With DFT-LDA, we obtain for Ruddlesden-Popper Ba2O4Zr a cell volume of 227.7 Å³ and a number of atoms in the cell of 14.